DFT results

With r²SCAN+rVV10, we obtain for amorphous Si75Al25 oxynitride with 73% N (remark: a learned potential made the glass) a specific mass of 2.94 g/cm³. Calculations on monoclinic CuAsO2 (C2) with r²SCAN yield a wavenumber of the most intense Raman band of 772 cm-1, a percentage contribution of the strongest mode to the total integrated Raman intensity of 33, a Raman scattering efficiency of the most intense mode of 1000 ×10⁻⁹ per cm per sr, a total Raman efficiency S_tot of 3100 ×10⁻⁹ per cm per sr and an average electronic permittivity εel of 4.70. Calculations on Sn on Cu's site in Cu2HgSnS4 (I-42m) with r²SCAN with HSE06 band edges (remark: further charges may be stable) yield a ZPL (h⁺ capture at q = +1) of 0.35 eV, a Franck–Condon relaxation energy on hole trapping by the +1 charge state of 0.15 eV, a mean energy of the phonons coupled to hole capture by a centre of charge +1 of 14 meV, a HR factor S, lower limit (h⁺ capture, charge state +1) of 10.8 and a classical activation energy for non-radiative capture of a hole by the defect with charge +1 of 0.07 eV. Calculations on monoclinic ordered Ba0.5Sr1.5Pd (C2/m) with r²SCAN+rVV10 yield a bulk interlayer spacing of 7.74 Å and a shortest interatomic distance between layers of 4.34 Å. Calculations on tetragonal Li2Cu9NiGa4S16 (I-42m) (wavelength: 555, thickness: 200) with r²SCAN yield a reflectivity difference ΔR between polarisations at λ = 555 nm of 4 points. With r²SCAN+rVV10, we obtain for CuAu(101) on B-ended ScB2(11−21) (aluminium diboride structure) a reversible work per unit area to separate the interface into two free surfaces of 2.99 J/m^2, an interfacial work of adhesion (bounded above by 2γ of the metal) of 2.81 J/m^2, a contact angle (CA) of 0 degrees and a vertical distance across the interface of 1.71 Å. Calculations on electron carriers in spinel ZnIn2S4 with HSE06 + spin-orbit coupling yield a Seebeck coefficient α for a doping density of 1e+18/cm³ at 900 K of -458 uV/K, a Seebeck coefficient α for a doping density of 1e+19/cm³ at 900 K of -276 uV/K and a Seebeck coefficient α for a doping density of 1e+20/cm³ at 900 K of -169 uV/K. With r²SCAN, we obtain for orthorhombic CrRh6Al5 (Immm) a largest sphere-integrated spin magnetic moment of 3.04 Bohr magnetons. Calculations on cubic RhZn6 (Fm-3m) with r²SCAN yield a real part of the dielectric constant at a wavelength of 633 nm of -3.1 and an imaginary part of the dielectric constant at a wavelength of 633 nm of 21. With r²SCAN, we obtain for palmierite-type Ba3V2O8 an E_hull of 0.0 meV/atom, an E_coh per atom of 6.08 eV atom⁻¹ and a volumetric mass density of 5.16 g/cm³. In the lab, it shows a density of 5.14 g/cm³. Calculations on rhombohedral CrCl3 with r²SCAN+U+rVV10 and HSE06 yield a largest ωLO among the polar modes of 394 cm-1. With r²SCAN, we obtain for PbBiO(AsO4) (C2/m) a Pb 6s orbital occupancy per atom of 1.9, a centre of gravity of the occupied Pb 6s states with respect to the top of the valence band of -5.02 eV, a Pb 6p orbital occupancy per atom of 0.9, a centre of gravity of the occupied Pb 6p states with respect to the top of the valence band of -3.02 eV, a Bi 6s orbital occupancy per atom of 1.7 and a centre of gravity of the occupied Bi 6s states with respect to the top of the valence band of -8.30 eV. Calculations on tetragonal Rb3Ca2Br7 (I4/mmm) with r²SCAN+rVV10 yield a magnetic moment of 0.00 Bohr magnetons per atom. With r²SCAN, we obtain for Ca3V2O3S4 (P63) (at 300 K) a lattice thermal conductivity (kL) of 1.5 W m-1 K-1, a lattice contribution to thermal conductivity in the isotopically pure limit of 1.5 W m-1 K-1, a phonon thermal conductivity for a grain size of 100 nm of 1.3 W m-1 K-1, a lattice thermal diffusivity of 0.76 mm²/s, a volumetric heat capacity at constant volume of 1.97 MJ/(m³ K) and an anharmonic phonon linewidth as a percentage of phonon frequency (weighted by heat capacity) of 3.1. With r²SCAN+rVV10 shifted to the HSE06 gap, we obtain for orthorhombic C7H6N2O2S (Pna21) a n∞ of 1.87, an ε∞ of 3.50, a 589 nm refractive index of 1.97, an optical birefringence (λ → ∞) of 0.115, a 589 nm birefringence of 0.117 and an E_onset (direct absorption, α = 1/μm) of 2.66 eV. With r²SCAN + spin-orbit coupling, we obtain for hole transport in tetragonal Sr3SnSe4 (P4/mmm) (remark: The undoped crystal's own electrons and holes change the coefficient by 10 μV/K or more up to 10¹⁸ per cm³ at 900 K, and the second set's often at heavier doping and lower temperature too. Those values hang on the gap, and on giving electrons and holes the same relaxation time. r2SCAN usually makes a gap too narrow. HSE06 gives these bands a gap of 0.96 eV) a Seebeck coefficient α for a doping density of 1e+18/cm³ at 600 K of 474 uV/K, a Seebeck coefficient α for a doping density of 1e+19/cm³ at 600 K of 278 uV/K and a Seebeck coefficient α for a doping density of 1e+20/cm³ at 600 K of 95 uV/K.